DFT results

- K2CaZnAs2 [Ibam]: r²SCAN + spin-orbit coupling spin-orbit-induced spin splitting in the valence band 0.00 meV, valence-band spin-splitting strength αv 0.00 eV Å, spin splitting of the conduction band 0.00 meV, conduction-band spin-splitting coefficient α 0.00 eV Å
- K2Hf(PO4)2 [P-3, no. 147]: r²SCAN + spin-orbit coupling spin-orbit-induced spin splitting in the valence band 0.00 meV, valence-band spin-splitting strength αv 0.00 eV Å, spin splitting of the conduction band 0.00 meV, conduction-band spin-splitting coefficient α 0.00 eV Å
- C5H13ClN2O [P21, no. 4]: r²SCAN + spin-orbit coupling spin-orbit-induced spin splitting in the valence band 9 meV, spin splitting of the conduction band 0.00 meV
- Cs2ZnZr2F12·6H2O [P21/c]: r²SCAN + spin-orbit coupling spin-orbit-induced spin splitting in the valence band 0.00 meV, valence-band spin-splitting strength αv 0.00 eV Å, spin splitting of the conduction band 0.00 meV, conduction-band spin-splitting coefficient α 0.00 eV Å
- Cs4GaBr7 [C2, no. 5]: r²SCAN + spin-orbit coupling spin-orbit-induced spin splitting in the valence band 3 meV, spin splitting of the conduction band 0.00 meV
- Na2BiSbO4 [C2, no. 5]: r²SCAN + spin-orbit coupling spin-orbit-induced spin splitting in the valence band 65 meV, valence-band spin-splitting strength αv 0.45 eV Å, spin splitting of the conduction band 140 meV, conduction-band spin-splitting coefficient α 0.96 eV Å
- Ba4SiBr4 [C2/m, no. 12]: r²SCAN + spin-orbit coupling spin-orbit-induced spin splitting in the valence band 0.00 meV, valence-band spin-splitting strength αv 0.00 eV Å, spin splitting of the conduction band 0.00 meV, conduction-band spin-splitting coefficient α 0.00 eV Å
- BaTa2O6 (barium metatantalate) [P4/mmm, no. 123]: r²SCAN + spin-orbit coupling spin-orbit-induced spin splitting in the valence band 0.00 meV, valence-band spin-splitting strength αv 0.00 eV Å, spin splitting of the conduction band 0.00 meV, conduction-band spin-splitting coefficient α 0.00 eV Å
- SrSn3S4 [Pm]: r²SCAN + spin-orbit coupling spin-orbit-induced spin splitting in the valence band 28 meV, valence-band spin-splitting strength αv 0.31 eV Å, spin splitting of the conduction band 120 meV
- VO(PO4) (vanadium oxyphosphate) [C2/c, no. 15]: r²SCAN + spin-orbit coupling spin-orbit-induced spin splitting in the valence band 0.00 meV, valence-band spin-splitting strength αv 0.00 eV Å, spin splitting of the conduction band 0.00 meV, conduction-band spin-splitting coefficient α 0.00 eV Å
- C14H14BrNO3 [P-1, no. 2]: r²SCAN + spin-orbit coupling spin-orbit-induced spin splitting in the valence band 0.00 meV, valence-band spin-splitting strength αv 0.00 eV Å, spin splitting of the conduction band 0.00 meV, conduction-band spin-splitting coefficient α 0.00 eV Å
- BaAu2GeTe2S2 [C2]: r²SCAN + spin-orbit coupling spin-orbit-induced spin splitting in the valence band 98 meV, valence-band spin-splitting strength αv 0.24 eV Å, spin splitting of the conduction band 43 meV, conduction-band spin-splitting coefficient α 0.38 eV Å
- TlAg2GaF6 [R-3]: r²SCAN + spin-orbit coupling spin-orbit-induced spin splitting in the valence band 0.00 meV, valence-band spin-splitting strength αv 0.00 eV Å, spin splitting of the conduction band 0.00 meV, conduction-band spin-splitting coefficient α 0.00 eV Å
- CoAs2 [Pbca]: r²SCAN + spin-orbit coupling spin-orbit-induced spin splitting in the valence band 0.00 meV, valence-band spin-splitting strength αv 0.00 eV Å, spin splitting of the conduction band 0.00 meV, conduction-band spin-splitting coefficient α 0.00 eV Å
- Sn2O(CN2) (tin(II) oxide carbodiimide) [Pccn, no. 56]: r²SCAN + spin-orbit coupling spin-orbit-induced spin splitting in the valence band 0.00 meV, valence-band spin-splitting strength αv 0.00 eV Å, spin splitting of the conduction band 0.00 meV, conduction-band spin-splitting coefficient α 0.00 eV Å
- C17H11NO4 [P-1]: r²SCAN + spin-orbit coupling spin-orbit-induced spin splitting in the valence band 0.00 meV, valence-band spin-splitting strength αv 0.00 eV Å, spin splitting of the conduction band 0.00 meV, conduction-band spin-splitting coefficient α 0.00 eV Å
- C8H14O6 [P21]: r²SCAN + spin-orbit coupling spin-orbit-induced spin splitting in the valence band 0.00 meV, spin splitting of the conduction band 0.00 meV
- CsTlHgBr4 [P21/m]: r²SCAN + spin-orbit coupling spin-orbit-induced spin splitting in the valence band 0.00 meV, valence-band spin-splitting strength αv 0.00 eV Å, spin splitting of the conduction band 0.00 meV, conduction-band spin-splitting coefficient α 0.00 eV Å
- C16H16BrNO4 [Cc]: r²SCAN + spin-orbit coupling spin-orbit-induced spin splitting in the valence band 6 meV, spin splitting of the conduction band 0.00 meV
- C16H14N2S3 [P-1, no. 2]: r²SCAN + spin-orbit coupling spin-orbit-induced spin splitting in the valence band 0.00 meV, valence-band spin-splitting strength αv 0.00 eV Å, spin splitting of the conduction band 0.00 meV, conduction-band spin-splitting coefficient α 0.00 eV Å
- NaGaCr2O8 [C2/m, no. 12]: r²SCAN + spin-orbit coupling spin-orbit-induced spin splitting in the valence band 0.00 meV, valence-band spin-splitting strength αv 0.00 eV Å, spin splitting of the conduction band 0.00 meV, conduction-band spin-splitting coefficient α 0.00 eV Å
- Li3Mg2NbO6 [Fddd, no. 70]: r²SCAN + spin-orbit coupling spin-orbit-induced spin splitting in the valence band 0.00 meV, valence-band spin-splitting strength αv 0.00 eV Å, spin splitting of the conduction band 0.00 meV, conduction-band spin-splitting coefficient α 0.00 eV Å
- PbY2O5 [Pbam, no. 55]: r²SCAN + spin-orbit coupling spin-orbit-induced spin splitting in the valence band 0.00 meV, valence-band spin-splitting strength αv 0.00 eV Å, spin splitting of the conduction band 0.00 meV, conduction-band spin-splitting coefficient α 0.00 eV Å
- BaCe(PO4)2 [C2/c]: r²SCAN + spin-orbit coupling spin-orbit-induced spin splitting in the valence band 0.00 meV, valence-band spin-splitting strength αv 0.00 eV Å, spin splitting of the conduction band 0.00 meV, conduction-band spin-splitting coefficient α 0.00 eV Å
- RbPb3Br7 [C2/m, no. 12]: r²SCAN + spin-orbit coupling spin-orbit-induced spin splitting in the valence band 0.00 meV, valence-band spin-splitting strength αv 0.00 eV Å, spin splitting of the conduction band 0.00 meV, conduction-band spin-splitting coefficient α 0.00 eV Å
- Cs3Rb2TlCl6 [C2/m, no. 12]: r²SCAN + spin-orbit coupling spin-orbit-induced spin splitting in the valence band 0.00 meV, valence-band spin-splitting strength αv 0.00 eV Å, spin splitting of the conduction band 0.00 meV, conduction-band spin-splitting coefficient α 0.00 eV Å
- K6RaBr8 [Fm-3m]: r²SCAN + spin-orbit coupling spin-orbit-induced spin splitting in the valence band 0.00 meV, valence-band spin-splitting strength αv 0.00 eV Å, spin splitting of the conduction band 0.00 meV, conduction-band spin-splitting coefficient α 0.00 eV Å
- Ca4Ta2O9 [P63/m, no. 176]: r²SCAN + spin-orbit coupling spin-orbit-induced spin splitting in the valence band 0.00 meV, valence-band spin-splitting strength αv 0.00 eV Å, spin splitting of the conduction band 0.00 meV, conduction-band spin-splitting coefficient α 0.00 eV Å
- C15H15N3O3S [P-1, no. 2]: r²SCAN + spin-orbit coupling spin-orbit-induced spin splitting in the valence band 0.00 meV, valence-band spin-splitting strength αv 0.00 eV Å, spin splitting of the conduction band 0.00 meV, conduction-band spin-splitting coefficient α 0.00 eV Å
- La2H2TeSe [P-3m1, no. 164]: r²SCAN + spin-orbit coupling spin-orbit-induced spin splitting in the valence band 0.00 meV, valence-band spin-splitting strength αv 0.00 eV Å, spin splitting of the conduction band 0.00 meV, conduction-band spin-splitting coefficient α 0.00 eV Å
- CaInTaO5 [C2/c, no. 15]: r²SCAN + spin-orbit coupling spin-orbit-induced spin splitting in the valence band 0.00 meV, valence-band spin-splitting strength αv 0.00 eV Å, spin splitting of the conduction band 0.00 meV, conduction-band spin-splitting coefficient α 0.00 eV Å
- beta-KSiH3 [Pnma]: r²SCAN + spin-orbit coupling spin-orbit-induced spin splitting in the valence band 0.00 meV, valence-band spin-splitting strength αv 0.00 eV Å, spin splitting of the conduction band 0.00 meV, conduction-band spin-splitting coefficient α 0.00 eV Å